When Au2SiTe3 (space group Cmc21) is calculated with r2SCAN+D3(BJ), the lattice constant a is 12.30 Å, the lattice constant b is 8.533 Å, the lattice constant c is 6.879 Å, the density is 7.403 g/cm³ and the mean distance to the nearest neighbour is 2.544 Å.
When ZrPdAl (space group Imma) is calculated with r2SCAN, the lattice constant a is 5.331 Å, the lattice constant b is 5.303 Å, the lattice constant c is 7.237 Å, the density is 7.293 g/cm³, the mean distance to the nearest neighbour is 2.742 Å and the mean distance from Pd to its 6 nearest neighbours is 2.628 Å.